DFT results

When HfPtSe₃Te (P1, #1) is calculated with rVV10 (remark: doubtful: it relaxed to a cell whose proportions differ from the given one's by over 8%), the unit cell volume (6 atoms) is 155.7 Å³.